Simulation summary

OFR2 run on calcium tantalum oxide (CaTa7O9) (P4/mmm, #123) finished: unit cell volume (17 atoms) = 211.3 Å³
DFT (PBEsol) run on Ta6V2Au intermetallic (Immm, #71) finished: volume of the conventional unit cell (Z = 2) = 298.9 Å³
r2SCAN meta-GGA run on TiNi3 intermetallic (P6_3/mmc, #194) finished: unit cell volume (8 atoms) = 91.12 Å³
r²SCAN+rVV10 run on NbNi4Al5 intermetallic (P4/mmm, #123) finished: volume of the unit cell = 126.2 Å³, number of formula units Z = 1
r²SCAN+rVV10 run on kapellasite (Cu3Zn(OH)6Cl2) finished: volume of the unit cell (Z = 1) = 191.7 Å³
HSE06+D3 run on Cd2NF (I-42d, #122) finished: unit cell volume (Z = 4) = 279.0 Å³
r2SCAN meta-GGA run on Ca2PdZn7 (P-4m2) finished: unit-cell volume (10 atoms) = 184.4 Å³
HSE06 hybrid DFT run on AgGa2Zn5 intermetallic (I4/mmm, #139) finished: unit cell volume (Z = 2) = 257.1 Å³, volume per atom = 16.07 Å³
HISS run on Hf2MoPt intermetallic (P4/mmm, #123) finished: volume of the unit cell (Z = 1) = 72.11 Å³
DFT (PBE) run on Ca4Co13B4 (Cmmm) finished: unit cell volume (Z = 2) = 575.8 Å³, volume per atom = 13.71 Å³
DFT-LDA run on SnHg2ZnTe4 (R3m) finished: cell volume (hexagonal axes, Z = 3) = 823.1 Å³
PBE+D3(BJ) run on W4S7Se (Pm) finished: cell volume = 212.7 Å³, number of formula units Z = 1
r2SCAN meta-GGA run on copper platinum silicide (Cu2PtSi) (P2_1/m, #11) finished: unit cell volume = 210.7 Å³, number of atoms in the cell = 16
r2SCAN meta-GGA run on Ca4Mg2CoRh3 intermetallic (C2, #5) finished: unit cell volume (Z = 2) = 431.4 Å³
r2SCAN meta-GGA run on MnPt4 intermetallic (I4/m, #87) finished: volume of the conventional unit cell = 151.2 Å³, number of atoms in the cell = 10
PET-MAD-S 1.6 (machine-learned potential) run on Ba2Rh intermetallic (P-3m1, #164) finished: volume of the unit cell (9 atoms) = 364.8 Å³
DFT (PBEsol) run on hafnium tungsten oxide (HfWO5) (Amm2, #38) finished: conventional cell volume (Z = 2) = 196.6 Å³
DFT (PBE) run on hafnium titanium molybdenum silicide (Hf2TiMoSi4) (Pmmm, #47) finished: unit-cell volume = 128.2 Å³, number of formula units Z = 1
r²SCAN+rVV10 run on orthorhombic CrI2 finished: unit cell volume = 400.3 Å³, number of formula units Z = 4
r²SCANh run on strontium zinc nitride (SrZn2N2) (P-3m1, #164) finished: conventional cell volume (Z = 1) = 66.75 Å³, volume per atom = 13.35 Å³
HSE06 hybrid DFT run on InN (F-43m) finished: unit cell volume (Z = 4) = 123.6 Å³
r2SCAN meta-GGA run on RuAsO4 (Cmmm, #65) finished: unit cell volume (12 atoms) = 120.8 Å³
PET-MAD-S 1.6 (machine-learned potential) run on SbPS4 (I-4) finished: unit cell volume (12 atoms) = 303.5 Å³
r²SCAN+rVV10 run on strontium titanium oxide (Sr2TiO4) (Pbam, #55) finished: unit cell volume (Z = 2) = 191.0 Å³, volume per atom = 13.64 Å³